Calculations on AuNb7 in P4/mmm, tetragonal with MACE-MPA-0 (machine-learned potential) yield a unit cell volume (Z = 1) of 145.1 Å³ and a volume per atom of 18.13 Å³. With DFT-r2SCAN, we obtain for NdLaLiSbO6 in P-1, triclinic a unit cell volume of 254.4 Å³, a number of formula units Z of 2 and a volume per atom of 12.72 Å³. With DFT-r2SCAN, we obtain for GaK3O3 in C2/m, monoclinic a conventional cell volume (Z = 4) of 495.3 Å³. Calculations on MoZrLi2O6 in R3, rhombohedral with r²SCAN+rVV10 yield a conventional cell volume (hexagonal axes, 30 atoms) of 317.7 Å³.